Calculated properties

Sr3NpO6 (space group R-3); r2SCAN; G-modulus 34 GPa; modulus of elasticity in tension 92 GPa
SrLaPd2Ge4 (space group Amm2); r2SCAN; G-modulus 35.6 GPa; modulus of elasticity in tension 93.5 GPa; transverse contraction ratio 0.32; crystal density 7.07 g/cm³; bulk modulus B 83.4 GPa; universal anisotropy index A^U 0.25
ErNi2B2C (space group I4/mmm); r2SCAN; G-modulus 82.7 GPa; modulus of elasticity in tension 218 GPa; transverse contraction ratio 0.32; crystal density 8.34 g/cm³; bulk modulus B 200 GPa; universal anisotropy index A^U 0.52
Li2Co12P7 (space group P-6); r2SCAN; G-modulus 95.3 GPa; modulus of elasticity in tension 246 GPa; transverse contraction ratio 0.29; crystal density 6.72 g/cm³; bulk modulus B 192 GPa; universal anisotropy index A^U 0.17
CoIr (space group Pmma, #51); r2SCAN; G-modulus 124 GPa; modulus of elasticity in tension 324 GPa
CaY3Ag4 (space group P4/mmm, #123); r2SCAN; G-modulus 26.3 GPa; modulus of elasticity in tension 68.9 GPa; transverse contraction ratio 0.31; crystal density 6.35 g/cm³; bulk modulus B 60.9 GPa; universal anisotropy index A^U 0.08
Cs3InBi2 (space group Ibam); r²SCAN+rVV10; G-modulus 6 GPa; modulus of elasticity in tension 15 GPa
CaZn2(AsO4)2 (space group P-1, #2); r2SCAN; G-modulus 27.2 GPa; modulus of elasticity in tension 70.8 GPa; transverse contraction ratio 0.30; crystal density 4.22 g/cm³; bulk modulus B 57.0 GPa; universal anisotropy index A^U 0.91
TaFeSi (space group Pnma, #62); r2SCAN; G-modulus 114 GPa; modulus of elasticity in tension 286 GPa; transverse contraction ratio 0.26; crystal density 10.8 g/cm³; bulk modulus B 195 GPa; universal anisotropy index A^U 0.65
HfZr2Al12C12 (space group P-31m, #162); r2SCAN; G-modulus 138 GPa; modulus of elasticity in tension 332 GPa
Th7Ru3 (space group P63mc); r2SCAN; G-modulus 23.8 GPa; modulus of elasticity in tension 64.8 GPa; transverse contraction ratio 0.36; crystal density 11.8 g/cm³; bulk modulus B 77.4 GPa; universal anisotropy index A^U 0.08
CaPd7As2 (space group I4/mmm); r2SCAN; G-modulus 36.1 GPa; modulus of elasticity in tension 99.2 GPa; transverse contraction ratio 0.37; crystal density 9.19 g/cm³; bulk modulus B 130 GPa; universal anisotropy index A^U 0.25
BaAu2O4 (space group I4_1/a, #88); r²SCAN+U; G-modulus 34 GPa; modulus of elasticity in tension 92 GPa
Mg3WO6 (space group R-3, #148); r2SCAN; G-modulus 74 GPa; modulus of elasticity in tension 191 GPa
CdAlSbTe (space group R3m, #160); r²SCAN+rVV10; G-modulus 22.1 GPa; modulus of elasticity in tension 57.7 GPa; transverse contraction ratio 0.31; crystal density 5.11 g/cm³; bulk modulus B 49.4 GPa; universal anisotropy index A^U 0.65
VW2Si6 (space group C222, #21); r2SCAN; G-modulus 174 GPa; modulus of elasticity in tension 413 GPa; transverse contraction ratio 0.19; crystal density 8.28 g/cm³; bulk modulus B 220 GPa; universal anisotropy index A^U 0.02